First-principles data

GeVO₄ (Cmmm), temperature: 300 K by r2SCAN+U → phonon frequency at which cumulative κ_lat reaches 50% of the total 124 cm-1, phonon frequency at which cumulative κ_lat reaches 90% of the total 317 cm-1
amorphous Hf61Al39 oxide by r2SCAN+rVV10 (remark: a learned potential made the glass) → mass per unit volume 7.558 g/cm3, modulus of elasticity 151.498 GPa, average cation coordination number 5.653, mean bond length 2.008 angstrom, ΔE_form -3.546 eV atom⁻¹
Ti₂Co₄Al₃ (P3̄m1) by r2SCAN meta-GGA → average volume per atom 12.8 Å³/atom
β-carborundum, vacancy–O defect pair (V(C)–O(C)) by HSE06 hybrid DFT → magnetic moment (q = +4) 0 Bohr magnetons, magnetic moment (q = +3) 1 Bohr magnetons, magnetic moment (q = +2) 0 Bohr magnetons, magnetic moment (q = +1) 1 Bohr magnetons, magnetic moment (q = 0) 0 Bohr magnetons
Mg₂FeWO₆ (P2₁/c) by r2SCAN+U → 3d orbital population per Fe atom (occupied states) 6.2, occupied Fe 3d band center relative to the valence band maximum -3.22 eV, 5d orbital population per W atom (occupied states) 3.0, occupied W 5d band center relative to the valence band maximum -5.87 eV, 2p orbital population per O atom (occupied states) 5.1, occupied O 2p band center relative to the valence band maximum -3.94 eV
half-Heusler TiIrAs (F4̄3m), CB electrons by HSE06 with spin–orbit coupling → largest ratio of power factor to scattering time at 300 K with a thermopower of at least 100 μV/K in magnitude 21 ×10¹⁰ W/(m K² s)
P4/nmm BiOCl(001)/P2₁2₁2₁ As₂O₅(100) interface by r2SCAN+rVV10 → work of separation 0.218 J m⁻², minimum interfacial distance 1.66 angstrom, interface dipole Δ -1.23 eV
Ag₆Mo₁₀O₃₃ (P1̄) by PBE0 (remark: it relaxed far from the starting structure) → lattice parameter a 7.508 angstrom, cell parameter along the b axis 9.000 angstrom, length of lattice vector c 11.542 angstrom, angle between the b and c axes 75.23 degrees, angle between the a and c axes 76.08 degrees, lattice angle γ 71.74 degrees
film of R3̄ BaSnF₆(011̄2) on Fm3̄m HfO₂(110) by r2SCAN+rVV10 with HSE06 band edges → valence-band offset (film minus the substrate) -3.63 eV, conduction-band offset (film minus the substrate) -1.31 eV
Co₂ClF₃ (R3̄m) by r2SCAN+U+rVV10 → ΔEf -1.92 eV atom⁻¹
NaLiBe₂P₂ (P3̄m1) by DFT (PBEsol) → average volume per atom 15.3 Å³/atom
Pd8Ge (I4/mmm) by r2SCAN meta-GGA → ΔEf -0.16 eV atom⁻¹
Y₅AgS₈ (I4̄) by r2SCAN meta-GGA → static k value 24.0
CsK₂CoO₂ (I4/mmm) by r2SCAN shifted to the HSE06 gap → calculated absorption threshold measured from the band-gap energy 0.00 eV, direct contribution to the absorption coefficient at 589 nm 0.00 per μm, ideal solar conversion efficiency of a 0.5 micron thick PV cell without phonon-assisted absorption 9.4 %
MoNi (P2₁/m) by r2SCAN meta-GGA → absorptive part ε2 of the interband dielectric function averaged from 800 to 2500 nm 50
TiPt (Cmcm) by r2SCAN meta-GGA → Ti 3d partial density of states at the Fermi level per eV per Ti atom 0.28, Pt 5d partial density of states at the Fermi level per eV per Pt atom 0.085